Calculated properties

Q: What does r2SCAN + spin-orbit coupling give for RbPaOS2 (space group P21/m)?
A: The r2SCAN gap with the coupling is 2.35 eV.

Task: estimate the MS-B86bl result for LaPdGa (space group P-62m) (remark: doubtful: it includes the strain energy of another functional's geometry).
Answer: formation energy -0.87 eV/atom